DFT-r2SCAN predicts that Ti2CrGe6 in C222 has a bulk modulus of 108 GPa.
DFT-r2SCAN gives orthorhombic LaIrCuGa5 in Imm2, No. 44 a bulk modulus of 98 GPa.
DFT-r2SCAN gives hexagonal Ti4GeN3 in P63/mmc, No. 194 a bulk modulus of 225 GPa.
DFT-PBEsol gives monoclinic In7ZrV8O32 in C2/m, No. 12 a bulk modulus of 78 GPa.